Formula  Symmetry  Case  Method  Tr(κ$_{ph}$)/3 at T = 300 K from the phonon Boltzmann equation at the r2SCAN level, with one atomic species assigned a different mass [W/mK]  Phonon thermal conductivity κ$_{ph}$ in the highest-κ direction at 300 K, from the Boltzmann equation with r2SCAN and a modified mass for one element [W/mK]  Lattice thermal conductivity along the least conductive direction at 300 K (BTE, r2SCAN, one element's atomic mass modified) [W/mK]  Lattice thermal conductivity anisotropy κ$_{max}$/κ$_{min}$ at 300 K with one element's mass changed (BTE, r2SCAN)  κ$_{lat}$ (avg., isotopically pure, 300 K, r2SCAN-BTE, mass of one element modified) [W/mK]  Mean relative phonon linewidth at 300 K (BTE, r2SCAN, one element's mass changed) [%]
LuSe$_2$  #12  temperature: 300, mass of: Lu, mass: 45.0  Boltzmann equation in r²SCAN, with Lu's mass set to 45  5.17  7.04  2.05  3.43  5.26  1.59